Simulation summary

Zr10Si7 (space group P-31m), neutral Zr vacancy (site 1 of 3), 34-atom cell, Si-rich
functional: r2SCAN
energy of formation: 1.79 eV

ThAg2SrBr8 (space group P-1)
functional: r²SCAN+rVV10
hull distance: 71 meV per atom
atomisation energy per atom: 3.71 eV per atom
volumetric mass density: 4.98 g cm⁻³
heat of formation with spin-orbit effects included: -1.502 eV per atom

Os(0001) on top of WO3(010)
functional: r²SCAN+rVV10
remark: this method failed a lab check: a work of adhesion's change between two substrates
reversible work per unit area to separate the interface into two free surfaces: 0.880 J/m^2
metal–substrate work of adhesion W_a (not exceeding 2σ_metal): 0.884 J/m^2
equilibrium wetting angle θ_eq: 139 degrees

Sn2MgSe4 (space group C2/m)
functional: r²SCAN+rVV10
highest phonon frequency ω_max: 244 cm⁻¹
maximum longitudinal phonon frequency at the Gamma point: 241 cm⁻¹
average phonon wavenumber: 126 cm⁻¹
Θ_D from the first moment of the phonon DOS: 242 K
max. phononic bandgap width: 22 cm⁻¹
zero-point energy: 23.4 meV per atom

In2PdBaGe (space group I4mm)
functional: r2SCAN
B_0: 62 GPa

Sr2Zn2SnSi (space group P-6m2)
functional: r2SCAN
plasma frequency: 1.83 eV
root mean square (RMS) electron velocity on the Fermi surface: 3.74 ×10⁵ m/s
ρλ: 67.4 ×10⁻¹⁶ Ω m²
minimum plasma energy ħω_p: 0.83 eV
maximum plasma energy ħω_p: 2.17 eV
best-axis ρλ: 50.4 ×10⁻¹⁶ Ω m²

Cr2Sr2O5 (space group Pmmm), alternating spin-up and spin-down (001) planes
functional: r²SCAN-L
mean atomic volume: 12.7 Å^3/atom

MnCeK2O4 (space group P2/m)
functional: r²SCAN+U
effective mass of electrons along the crystallographic b axis: 9.5 m_0

Ta2EuRa3O9 (space group P-3m1)
functional: r2SCAN
plasma frequency: 0.52 eV
root mean square (RMS) electron velocity on the Fermi surface: 1.25 ×10⁵ m/s
ρλ: 343 ×10⁻¹⁶ Ω m²
minimum plasma energy ħω_p: 0.51 eV
maximum plasma energy ħω_p: 0.54 eV
best-axis ρλ: 336 ×10⁻¹⁶ Ω m²

EuRbO2 (space group R-3m), at a temperature of 300 K
functional: r2SCAN
frequency at 50% cumulative lattice thermal conductivity: 77 cm⁻¹
frequency at 90% cumulative lattice thermal conductivity: 146 cm⁻¹

CuAuCs2TeSe (space group C2/m), m/n superlattice, m = 2, n = 2
functional: HSE06
directionally averaged hole effective mass (harmonic mean): 0.724 m_0

Sn2Ca6NF (space group Fm-3m), hole transport
functional: r²SCAN with spin–orbit coupling
remark: The undoped crystal's own electrons and holes change the coefficient by 10 μV/K or more up to 10¹⁸ per cm³ at 600 K and up to 10¹⁹ at 900 K, and the second set's often at heavier doping and lower temperature too. Those values hang on the gap, and on giving electrons and holes the same relaxation time. r2SCAN usually makes a gap too narrow. HSE06 gives these bands a gap of 0.51 eV
thermoelectric power at 900 K and a carrier density of 1e+18 cm⁻³: 29 μV K⁻¹
thermoelectric power at 900 K and a carrier density of 1e+19 cm⁻³: 185 μV K⁻¹
thermoelectric power at 900 K and a carrier density of 1e+20 cm⁻³: 163 μV K⁻¹
thermoelectric power at 900 K and a carrier density of 1e+21 cm⁻³: 85 μV K⁻¹